Compound, Symmetry, Case, Functional, Remark, Result
F8MgSrZn2, "Cmmm, no. 65", -, r2SCAN with spin–orbit coupling, -, spin-orbit-induced spin splitting in the valence band 0.00 meV; linear-in-k valence-band spin-splitting parameter 0.00 eV Å; spin splitting of the conduction band 0.00 meV; coefficient α of the linear-in-k spin splitting in the conduction band 0.00 eV Å
AlZn7, "P-6m2, no. 187", -, r²SCAN, -, σ_abs/V for a small spherical nanoparticle in water at λ = 400–700 nm 4.0 μm²/μm³; σ_abs/V for a small spherical nanoparticle in water at λ = 700–1350 nm 2.6 μm²/μm³
B12EuNa, "Fm-3m, no. 225", -, r²SCAN, -, imaginary dielectric function ε2 (interband only) at 0.5 eV 64; imaginary dielectric function ε2 (interband only) at 0.75 eV 20; imaginary dielectric function ε2 (interband only) at 1 eV 4.6; imaginary dielectric function ε2 (interband only) at 1.25 eV 3.2; imaginary dielectric function ε2 (interband only) at 1.5 eV 2.4; imaginary dielectric function ε2 (interband only) at 2 eV 1.6
As2Ba2Sr, "P-3m1, no. 164", "(0001) biaxial strain, ε = +0.75%", GGA-PBEsol, -, lowest zone-centre optic mode frequency (negative when imaginary) 70.20 1/cm
C16H12MnN2O4(011) surface, "P-1, no. 2", "top layer NH, then H (out of CH), C, C, 2 C (out of C2H) and H, from the bulk band edges", r2SCAN+rVV10, -, valence band maximum below the vacuum level 5.7 eV
O12Sc2Sr3Te2, "R-3, no. 148", -, r²SCAN, -, magnetization M 0.0 μ_B/atom
β-Ga2O3, C2/m, Zn on Ga's site next to Zr on Ga's site, HSE, shallow levels aren't counted, highest stable charge state 1 e; lowest stable charge state 0 e
Al2LaZn9, "I41/amd, no. 141", -, LDA, -, bulk modulus 97 GPa
LaNiIrO6, P312, -, r2SCAN+U and HSE06, -, band center of the strongest IR absorption 468 1/cm; integrated intensity of the strongest infrared absorption band 4704 km/mol; combined IR intensity of all vibrational modes 10061 km/mol; highest polar longitudinal optical phonon frequency 699 1/cm
O3SiV(001) surface, "C2/c, no. 15", d_slab = 9.9 Å, r²SCAN, not the ground state, average distance from each atom to its closest neighbor 1.706 angstrom; geometric slab thickness excluding atomic radii 8.443 angstrom; shortest interatomic distance 1.592 angstrom
CoCu8(001) surface, "I4/mmm, no. 139", d_slab = 7.1 Å, GGA-PBEsol, doubtful, surface energy γ 1.9 J m⁻²
C10H6N2O6Re2, "P21/m, no. 11", -, r2SCAN+rVV10, -, 5d orbital population per Re atom (occupied states) 5.9; centroid of the occupied Re 5d PDOS (E_VBM = 0) -2.15 eV; 2p orbital population per C atom (occupied states) 2.3; centroid of the occupied C 2p PDOS (E_VBM = 0) -5.40 eV; 2p orbital population per O atom (occupied states) 4.4; centroid of the occupied O 2p PDOS (E_VBM = 0) -5.71 eV
BaMnAl4, Pmma, -, r²SCAN, -, shear modulus μ 37.5 GPa; Young's modulus (Y) 89.4 GPa; Poisson's ratio (μ) 0.19; mass density 3.82 g/cc; bulk modulus B 46.9 GPa; universal elastic anisotropy (AU) 0.44
antifluorite Mg2Ge, Fm-3m, "light: 638, lifetime: 1, gap: G0W0, bands: semilocal", "a photovoltaic cell's simulation (drift-diffusion, with G0W0's gap and AMSET on r2SCAN's bands)", -, laser power converter efficiency at a wavelength of 638 nm 4.48 %; open-circuit photovoltage under laser excitation at 638 nm 0.20 V; zero-bias spectral responsivity (SR) at a laser wavelength of 638 nm 434 mA/W; fill factor under 638 nm laser illumination 53 %
S2SeTeTi2, "P3m1, no. 156", -, LDA, -, average volume per atom 20 Å³/atom
BiScO3, R3m, -, r²SCAN, -, ⟨ħω_LO⟩ 67 meV